First-principles data

1. BaMg2Bi2 (space group P-3m1): r²SCAN+rVV10 C$_v$(50 K) 58.5 J/(mol K), C$_v$(100 K) 93.5 J/(mol K), C$_v$(200 K) 115.0 J/(mol K), C$_v$(298 K) 120.0 J/(mol K), C$_v$(600 K) 123.5 J/(mol K), C$_v$(1000 K) 124.5 J/(mol K)
2. La2Rh3SnGe4 (space group P-4m2): r2SCAN distance to the convex hull 81 meV/atom, cohesive energy per atom 5.09 eV/atom, density of states at the Fermi energy 0.40 per eV per atom, band-structure Sommerfeld coefficient γ$_{band}$ 9.5 mJ/(mol K²), ρ$_{calc}$ 8.38 g/cm3, formation energy per atom including spin-orbit coupling -0.788 eV/atom
3. Zn2SiO4-V (space group Imma): r2SCAN phonon entropy at 50 K 5.6 J/(mol K), phonon entropy at 100 K 27.3 J/(mol K), phonon entropy at 200 K 77.7 J/(mol K), phonon entropy at 298 K 122.5 J/(mol K), phonon entropy at 600 K 223.3 J/(mol K), phonon entropy at 1000 K 306.6 J/(mol K); vs measured: Zn2SiO4 (R-3): standard entropy 31.4 cal/(mol K) (single crystal, 298.15 K)
4. TaW (space group Fd-3m): r2SCAN phonon entropy at 50 K 5.6 J/(mol K), phonon entropy at 100 K 22.6 J/(mol K), phonon entropy at 200 K 50.6 J/(mol K), phonon entropy at 298 K 69.2 J/(mol K), phonon entropy at 600 K 103.2 J/(mol K), phonon entropy at 1000 K 128.6 J/(mol K)